{"compound": "Pt2CoGe", "space_group": "Fmmm", "method": "r²SCAN", "electrons per atom (filled shells, Pt 5d)": 9.0, "band centre from the Fermi level (filled shells, Pt 5d) [eV]": -4.03, "electrons per atom (filled shells, Co 3d)": 7.8, "band centre from the Fermi level (filled shells, Co 3d) [eV]": -2.44, "electrons per atom (filled shells, Ge 4s)": 1.5, "band centre from the Fermi level (filled shells, Ge 4s) [eV]": -9.95}